Calculated properties

At the PBEsol+DMFT level, Pt7Pd2 in P-62m shows a largest local d moment surviving at long times in the paramagnet of 0.091 μB, a maximum short-time (τ = 0) d-shell moment of 0.795 μB and a quasiparticle mass enhancement 1/Z of 1.033.

At the r²SCAN+U level, Cr2BiCaO6 in #31 shows a ratio of bulk modulus to shear modulus of 2.16, a longitudinal acoustic velocity of 6.75 km s⁻¹, a transverse wave speed cT of 3.61 km s⁻¹, an average sound velocity of 4.03 km s⁻¹, a Debye characteristic temperature of 538 K and a κ_min of 1.6 W m-1 K-1.

At the r²SCAN + SOC level, Ca3SnF2 in Cmcm (remark: The undoped crystal's own electrons and holes change the coefficient by 10 μV/K or more up to 10¹⁸ per cm³ at 900 K, and the second set's often at heavier doping and lower temperature too. Those values hang on the gap, and on giving electrons and holes the same relaxation time. r2SCAN usually makes a gap too narrow. HSE06 gives these bands a gap of 1.39 eV) shows an intrinsic a-axis conductivity per unit relaxation time (σa/τ) at T = 600 K of 7.9e-05 ×10¹⁸ per Ω m s, an intrinsic a-axis conductivity per unit relaxation time (σa/τ) at T = 900 K of 0.0074 ×10¹⁸ per Ω m s, an intrinsic electrical conductivity in the b direction divided by the relaxation time at 600 K of 8.6e-06 ×10¹⁸ per Ω m s, an intrinsic electrical conductivity in the b direction divided by the relaxation time at 900 K of 0.00099 ×10¹⁸ per Ω m s, an intrinsic σ/τ along c at 600 K of 0.00018 ×10¹⁸ per Ω m s and an intrinsic σ/τ along c at 900 K of 0.016 ×10¹⁸ per Ω m s.

According to r²SCAN, BaSr6Mg in Amm2 has a cell volume per atom of 53 Å^3/atom.

At the r²SCAN+rVV10 level, Mg3Se2S in Cc shows a Δa/a0 in percent at a ΔV/V0 of 1% of 0.33, a relative change in lattice constant b (%) for a volume expansion of 1% of 0.34 and a Δc/c (%) per 1% ΔV/V of 0.33.

According to r²SCAN+U and HSE06, MnLaF5 in #15 has a strongest infrared line wavenumber of 417 cm⁻¹, a highest infrared intensity among the vibrational modes of 700 km/mol, an infrared intensity sum of 2117 km/mol and a frequency of the highest polar LO mode of 569 cm⁻¹.

At the r²SCAN+U level, GaZr7Mo8O32 in C2 shows a density of 6.53 g/cc and an energy relative to competing phases of 63 meV/atom.

At the r²SCAN level, PdV in #123 shows an elastic constant C11 of 292 GPa, an elastic constant C12 of 11.2 GPa, an elastic constant C13 of 116 GPa, an elastic constant C33 of 265 GPa, an elastic constant C44 of 104 GPa and an elastic constant C66 of 23.5 GPa.

According to r²SCAN, Ni4Co2B in #127 has a calculated band gap of 0.0 eV.

At the HSE06 level, a Pb_i center in PbUO4 (lead uranate) in #57 shows a (4+/2+) thermodynamic transition level above the valence band edge of 0.76 eV and a (4+/2+) thermodynamic transition level below the conduction band edge of 2.38 eV.

According to r²SCAN, ZrGe2O6 in P-31m (at 300 K) has a median free path ℓ of the phonons that carry heat of 54 nm, a median heat-carrier speed of 4.2 km s⁻¹ and a median relaxation time of heat-carrying phonons of 11 ps.

At the HSE06 level, AlGaCr4 in #123 shows a calculated band gap of 0.0 eV.

According to r²SCAN+rVV10, Ba3LaInSe6 in R-3c (at 300 K) has a lattice thermal conductivity along the a axis within a single 100 nm grain of 0.89 W m-1 K-1, a b-axis lattice thermal conductivity of a single 100 nm grain of 0.89 W m-1 K-1 and a c-axis lattice thermal conductivity of a single 100 nm grain of 1.3 W m-1 K-1.

According to LDA, α-dimagnesium tricarbide has a softest optical mode frequency at q = 0 (negative if unstable) of 101.2 cm⁻¹, a one-third of the trace of the high-frequency dielectric tensor of 5.604 and a direction-averaged n(0) of 2.367.

At the HSE06 level, AgMnF6 in #148 (lattice fixed to that of ReAgF6) shows a highest spin moment of any atom of 2.928 μB.

At the rev-vdW-DF2 level, a (10-10) film of CrPdP (about 11 Å thick, with W for the outermost Cr) shows a workfunction of 4.8 eV.

At the r²SCAN+rVV10 shifted to the HSE06 gap level, ZnYPS in #166 shows a calculated offset of the absorption onset above the band gap of 0.92 eV, a direct optical absorption onset E_onset at 10 μm⁻¹ of 3.04 eV, a direct absorption coefficient at 589 nm of 0.018 per μm and an ideal solar cell efficiency for a 0.5 μm thick absorber with direct absorption only of 6.1 %.

According to r²SCAN+rVV10, CdMgTeSe in #9 has an rms atomic displacement of magnesium per Cartesian direction at 298 K of 0.137 angstrom, an rms atomic displacement of cadmium per Cartesian direction at 298 K of 0.147 angstrom, an rms atomic displacement of tellurium per Cartesian direction at 298 K of 0.128 angstrom and an rms atomic displacement of selenium per Cartesian direction at 298 K of 0.125 angstrom.

At the r²SCAN level, Cu5Mg in #65 shows an interband ε2 at 0.5 eV of 58, an interband ε2 at 0.75 eV of 14, an interband ε2 at 1 eV of 6.1, an interband ε2 at 1.25 eV of 4.4, an interband ε2 at 1.5 eV of 3.2 and an interband ε2 at 2 eV of 3.9.

According to r²SCAN, SnAg2Sc in #59 has an average Bader charge of Sc of 1.53 e, an average Bader charge of Ag of -0.47 e and an average Bader charge of Sn of -0.59 e.

According to HSE06, Zr2Si (dizirconium silicide) in #140 has a calculated band gap of 0.0 eV. In experiments on it, the band gap is 0 eV (tetragonal, metallic, no gap).

According to r²SCAN, Zn5La4Ca in #123 has a reflectivity at 450 nm of 62 %, a reflectivity at 550 nm of 62 %, a reflectivity at 633 nm of 60 % and a reflectivity at 650 nm of 60 %.

According to r²SCAN+rVV10 with HSE06 band edges, P42/nmc ZrO2(001) on F-43m ZnSe(100) has a band offset VBM(film) − VBM(substrate) of -3.86 eV and a band offset CBM(film) − CBM(substrate) of -0.51 eV.

At the BLYP level, a CuAu2Ta(1 1 0) slab in #123 (8.2 Å thin film) (remark: doubtful: it includes the strain energy of another functional's geometry) shows a surface energy γ of 1.2 J/m^2.

At the PBEsol+DMFT level, CoNi5 in P4/mmm (+0.8% uniaxial strain along [110]) shows a largest local d moment surviving at long times in the paramagnet of 1.167 μB, a maximum short-time (τ = 0) d-shell moment of 1.725 μB and a quasiparticle mass enhancement 1/Z of 2.420.

According to r²SCAN+rVV10, TaCuK2Se4 in #70 has an electric field gradient (EFG) Vzz at potassium nuclei of 0.49 ×10²¹ V/m², a (Vxx − Vyy)/Vzz at the K site of 0.61, an unsigned quadrupole coupling constant (QCC) of K of 0.718 MHz, a highest pure quadrupole resonance frequency of potassium of 0.381 MHz, an electric field gradient (EFG) Vzz at copper nuclei of -1.33 ×10²¹ V/m² and a (Vxx − Vyy)/Vzz at the Cu site of 0.51.

According to GGA-PBEsol, CuAlS2 (copper aluminum sulfide) in #84 has a calculated direct band gap of 3.074 eV. In experiments on CuAlS2 (I-42d), the band gap is 3.45 eV.

At the rVV10 level, Tl3SCl in #12 shows a calculated band gap of 0.3 eV.

According to HSEsol+SOC, Al3W3Nb2TaTi3 in #44 has a cell volume per atom of 16 Å^3/atom.

At the r²SCAN level, MnCuKSe3 in #11 shows a Fermi-level DOS projected onto Cu 3d orbitals (per eV per Cu atom) of 0.28, a Fermi-level DOS projected onto Mn 3d orbitals (per eV per Mn atom) of 0.43 and a Fermi-level DOS projected onto Se 4p orbitals (per eV per Se atom) of 0.50.

At the HSEsol level, ZnHg4S3Se2 in #160 (remark: doubtful: the gap is so narrow that the bands may be inverted) shows an orientationally averaged effective hole mass (harmonic average) of 0.108 m_0.

According to r²SCAN+rVV10, Ca3Sb4 in #63 has a DOS at the Fermi level of 0.39 per eV per atom.